DFT results

| Crystal | Space group | Case | Functional | Remark | Result |
|---|---|---|---|---|---|
| monoclinic SrMn4O8 | C2/m | Mn and Sr on each other's sites, charge: 0 | r2SCAN+U | ends as another defect, in which an exchanged atom lies far from the site that it was given | E_f (close antisite pair) 3.03 eV |
| hexagonal BaNbS3 | P6_3/mmc | (11-20) slab, top layer a half layer of S, then BaNbS | r2SCAN meta-GGA | - | half the trace of the surface stress tensor (tensile positive) -0.1 N/m |
| Tb2PS | R-3m | - | r2SCAN meta-GGA | - | volume 22 Å³/atom |
| tetragonal Sr2Pt4AgIn3 | P-4m2 | - | r2SCAN meta-GGA | - | volume 22 Å³/atom |
| orthorhombic Ba2Rh5Ga4 | Fmmm | - | r2SCAN meta-GGA | - | real part of the dielectric function at 633 nm -1.5; optical dielectric constant (imaginary part, 633 nm) 14 |
| rhombohedral PdSnTe2 | R-3m | - | SG4 | - | DOS within ~0.2 eV of EF 0.528 states/eV per atom; mean magnitude of the group velocity on the Fermi surface 8.593 10⁵ m/s |
| tetragonal CoRh4Al5 | P4/m | - | LAK | - | DOS within ~0.2 eV of EF 0.267 states/eV per atom |
| monoclinic LaCuC | C2/m | - | r2SCAN meta-GGA | - | 450 nm reflectance 36 %; 550 nm reflectance 43 %; 633 nm reflectance 51 %; 650 nm reflectance 52 % |
| Ru2VO5 | Pm | - | r2SCAN+U | - | maximum on-site magnetic moment 1.16 μ_B; saturation magnetic polarisation Js 0.00 T; abs((N_↑ − N_↓)/(N_↑ + N_↓)) at EF 0.00 % |
| hexagonal ordered Ga0.75Al0.25N | P6_3mc | - | HSE06 hybrid DFT | - | κL along the highest-κL direction (BTE, HSE06, 300 K) 143.79 W/m·K |
| rhombohedral Al3B2P3As2 | R3m | - | DFT (PBEsol) | without LO-TO splitting | highest optical phonon frequency at Γ 734 cm-1 |
| tetragonal Sr4CuZnW2O12 | P4/m | - | r2SCAN meta-GGA | - | electron effective mass mn* (density of states) 2.0 m0; effective density of states at the conduction band edge at 300 K 7.2e+19 per cm³; energy distance to the next-lowest conduction band with the same spin orientation 1.89 eV; effective hole mass 1.3 m0; hole density-of-states effective mass 2.6 m0; NV (300 K) 1e+20 per cm³ |